Computed values

With r²SCAN, we obtain for the Si/a-Ta0.6P0.4O2.5 interface (remark: a learned potential made the glass; this method failed its lab check) a gate insulator density ρ_ins of 4.728 g cm⁻³ and an optical permittivity of the dielectric of 3.020.
Calculations on the GaN/a-Mg0.6Be0.4O interface with r²SCAN (remark: a learned potential made the glass) yield a gate insulator density ρ_ins of 2.730 g cm⁻³ and an optical permittivity of the dielectric of 2.756.
Calculations on the monolayer MoS2/a-BO1.09N0.27 interface with r²SCAN (remark: a learned potential made the glass; this method failed its lab check) yield a gate insulator density ρ_ins of 1.680 g cm⁻³ and an optical permittivity of the dielectric of 2.234.
With r²SCAN, we obtain for the 4H-SiC/a-B0.6Y0.4O0.91N0.39 interface (remark: a learned potential made the glass) a gate insulator density ρ_ins of 3.642 g cm⁻³ and an optical permittivity of the dielectric of 3.391.